Computed values

With r2SCAN meta-GGA, we obtain for Ca2GeS4Sn in Cm, No. 8 a magnetic moment of 0.00 μB per formula unit.